| Compound | Space group | Case | Method | Adsorption energy of N by RPBE [eV] |
|---|---|---|---|---|
| Ba2CuCd | P63/mmc | (0001) surface | RPBE | -0.21 |